Calculated properties

TaSe (R-3m, No. 166)
functional: r2SCAN+rVV10
cell volume (hexagonal axes): 252.1 Å³
number of atoms in the cell: 12
volume per atom: 21.01 Å³

HfZrSnSe6 (Cm, No. 8)
functional: PBE+D3(BJ)
unit cell volume (18 atoms): 450.2 Å³

Cs2GdInO4 (P21, No. 4)
functional: DFT (r2SCAN)
unit-cell volume (Z = 2): 360.8 Å³
volume per atom: 22.55 Å³

Nb5WCo4 (P4/mmm, No. 123)
functional: DFT (PBEsol)
unit cell volume (Z = 1): 143.4 Å³

CdSbO2F (P21/m, No. 11)
functional: r2SCAN+rVV10
unit-cell volume (10 atoms): 152.2 Å³
volume per atom: 15.22 Å³

HfCl2 (Cm)
functional: MACE-MPA-0+D3(BJ) (machine-learned potential)
remark: doubtful: it relaxed to a cell whose proportions differ from the given one's by over 8%
volume of the unit cell (6 atoms): 134.6 Å³
volume per atom: 22.43 Å³

strontium subnitride (Sr2N) (R-3m, No. 166)
functional: r2SCAN+D3(BJ)
cell volume V (hexagonal axes, 9 atoms): 262.1 Å³

trigonal tellurium (P3221, No. 154)
functional: DFT (r2SCAN)
volume of the unit cell (3 atoms): 108.3 Å³

nickel carbide (Ni3C) (R-3c, No. 167)
functional: DFT (r2SCAN)
volume of the unit cell (hexagonal axes, 24 atoms): 229.9 Å³

hafnium oxide (HfO2) (C2/m, No. 12)
functional: MACE-MPA-0 (machine-learned potential)
cell volume V: 354.8 Å³
number of atoms in the cell: 24

WPtRh (I4mm)
functional: HSEsol
cell volume V: 86.29 Å³
number of formula units Z: 2

Zn4SSe3 (R3m)
functional: optB88-vdW
conventional cell volume (hexagonal axes): 537.0 Å³
number of formula units Z: 3
volume per atom: 22.38 Å³

NaLiGeS3 (P31, No. 144)
functional: r2SCAN+rVV10
unit cell volume (Z = 3): 403.2 Å³

CaLaNi2Si4 (Amm2, No. 38)
functional: N12
unit-cell volume (Z = 2): 264.8 Å³

SiSn (Fmmm, No. 69)
functional: DFT (PBEsol)
unit-cell volume: 451.9 Å³
number of formula units Z: 8

Ni2AuCd (P4/mmm)
functional: OFR2
cell volume V (Z = 1): 56.13 Å³

Ca4ZrTi3Ge4O20 (P-1)
functional: DFT (r2SCAN)
unit cell volume: 394.9 Å³
number of atoms in the cell: 32

CdLaAg2 (R-3m)
functional: mBEEF
unit cell volume (hexagonal axes, Z = 3): 287.1 Å³
volume per atom: 23.92 Å³

CsGa6 (Pm-3m, No. 221)
functional: vdW-DF2
unit cell volume (Z = 1): 257.0 Å³

W4Cr2Al3C3 (C2/c)
functional: DFT (r2SCAN)
unit cell volume (Z = 4): 613.0 Å³

dimanganese boride (Mn2B) (I4/mcm, No. 140)
functional: SevenNet-l3i5 (machine-learned potential)
unit-cell volume: 105.5 Å³
number of atoms in the cell: 12
volume per atom: 8.792 Å³

Y3ScO (Pm-3m)
functional: SevenNet-l3i5 (machine-learned potential)
unit cell volume (5 atoms): 111.5 Å³

potassium hexafluoroarsenate (KAsF6) (R-3, No. 148)
functional: r2SCAN+rVV10
volume of the conventional unit cell (hexagonal axes): 316.3 Å³
number of formula units Z: 3

Ga2Al3P4As (R3m, No. 160)
functional: PET-OMat-S (machine-learned potential)
unit cell volume (hexagonal axes): 641.9 Å³
number of formula units Z: 3